Task: estimate the HSE06 result for TbCuB5O10 (Ibam) (remark: 4f moments left out).
Answer: size of the largest magnetic moment inside any copper atomic sphere 0.77 μB

Task: estimate the HSE06 result for BaFeO4 (barium ferrate) (Pnma, no. 62).
Answer: size of the largest magnetic moment inside any iron atomic sphere 1.46 μB

Q: What does HSE06 give for Ag2InF6 (P42/mnm)?
A: The size of the largest magnetic moment inside any silver atomic sphere is 0.35 μB.

Task: estimate the HSE06 result for Mg2Cr3O8 (P-1, no. 2).
Answer: size of the largest magnetic moment inside any chromium atomic sphere 1.75 μB

Task: estimate the HSE06 result for Na2Cu3O4 (C2/m, no. 12).
Answer: size of the largest magnetic moment inside any copper atomic sphere 0.68 μB and size of the largest magnetic moment inside any oxygen atomic sphere 0.23 μB

Task: estimate the HSE06 result for Bi2FeF11 (Ibam).
Answer: size of the largest magnetic moment inside any iron atomic sphere 4.03 μB and size of the largest magnetic moment inside any fluorine atomic sphere 0.11 μB

Task: estimate the HSE06 result for GaVF6 (R-3, no. 148).
Answer: size of the largest magnetic moment inside any vanadium atomic sphere 1.56 μB

Q: What does HSE06 give for Ag2IrF6 (C2/m, no. 12)?
A: The size of the largest magnetic moment inside any iridium atomic sphere is 0.54 μB.